tetragonal CdHgZn2Te4 in I-4 by DFT-r2SCAN => volume of the conventional unit cell (16 atoms) 504.7 Å³, volume per atom 31.54 Å³
tetragonal NaAg2Mg2Ga3S8 in P-4 by DFT-HSE06 => cell volume 357.3 Å³, number of atoms in the cell 16, volume per atom 22.33 Å³
tetragonal Li2PbTa2O7 in I4/mmm by DFT-PBEsol => cell volume V 284.7 Å³, number of formula units Z 2, volume per atom 11.86 Å³
tetragonal UPt2GaSi in P4/nmm by DFT-r2SCAN => volume of the unit cell 180.8 Å³, number of atoms in the cell 10